Compound & Space group & lab value & Theory & Remark & Result \\
\hline
rhombohedral silver gallium oxide & R3m & - & DFT (r2SCAN) & - & mean Bader charge on silver atoms 0.56 e; mean Bader charge on gallium atoms 1.97 e; mean Bader charge on oxygen atoms -1.27 e \\
film of cubic SiC2N4(111) on cubic CdTe(111)A, lattice match 4 & - & - & r²SCAN+rVV10 & - & minimum interfacial distance 2.10 angstrom; interface dipole 0.380 eV \\
orthorhombic BaCaZnSb2 & Cmc2_1 & - & r²SCAN + spin-orbit coupling & The undoped crystal's own electrons and holes change the coefficient by 10 μV/K or more up to 10¹⁸ per cm³ at 300 K, up to 10¹⁹ at 600 K and up to 10¹⁹ at 900 K, and the second set's often at heavier doping and lower temperature too. Those values, of which some even have their sign reversed, hang on the gap, and on giving electrons and holes the same relaxation time. r2SCAN usually makes a gap too narrow. HSE06 gives these bands a gap of 0.36 eV & intrinsic electrical conductivity divided by the relaxation time at 300 K 0.019 ×10¹⁸ per Ω m s; intrinsic electrical conductivity divided by the relaxation time at 600 K 0.40 ×10¹⁸ per Ω m s; intrinsic electrical conductivity divided by the relaxation time at 900 K 1.4 ×10¹⁸ per Ω m s \\
hexagonal LiYbSe2 & P6_3/mmc & - & hybrid DFT (HSE06) & - & theoretical energy gap 1.3 eV \\
tetragonal Bi3O2S3 & I4/mmm & - & HSE06 + spin-orbit coupling & - & intrinsic σ/τ along the a axis at 300 K 0.0094 ×10¹⁸ per Ω m s; intrinsic σ/τ along the a axis at 600 K 0.69 ×10¹⁸ per Ω m s; intrinsic σ/τ along the a axis at 900 K 3.5 ×10¹⁸ per Ω m s \\
type-I clathrate Ba4Si23 & - & Debye temperature = 370 K (clathrate type-I, calorimetric, heat capacity) & DFT (r2SCAN) & metallic, and in good metals electrons carry most of the heat & bulk modulus divided by modulus of rigidity 1.87; longitudinal sound velocity 6.24 km/s; transverse wave speed cT 3.49 km/s; average acoustic velocity 3.88 km/s; Debye temperature 422 K; minimum lattice thermal conductivity 0.98 W/m·K \\
orthorhombic LaZn3 & Cmcm & - & DFT (r2SCAN) & - & La 5d orbital occupancy per atom 3.1; occupied La 5d band center relative to the Fermi level -1.94 eV; La 4f orbital occupancy per atom 0.2; occupied La 4f band center relative to the Fermi level -1.20 eV; Zn 3d orbital occupancy per atom 10; occupied Zn 3d band center relative to the Fermi level -7.25 eV \\
VCo2Ni8 & C2/m & - & DFT (r2SCAN) & - & bulk modulus B 220 GPa \\
Ba2SiS4 & P21/m & - & r²SCAN+rVV10 & - & mean atomic volume 27 A^3/atom \\
cubic cesium hexabromotungstate(IV) & Fm-3m & - & r²SCAN+U+rVV10 shifted to the HSE06 gap & - & long-wavelength refractive index 2.05; ion-clamped dielectric constant 4.21; refractive index at 589 nm 2.33; threshold energy for direct absorption of 1 per micrometer 1.45 eV; theoretical optical absorption onset relative to Eg 0.19 eV \\
tetragonal MnZr(AsO4)2 & I-4m2 & - & r²SCAN+U & - & me* 0.51 m_e \\
cubic BaSrCaFeO6 & F-43m & - & DFT (r2SCAN) & - & total magnon bandwidth W_mag 25 meV \\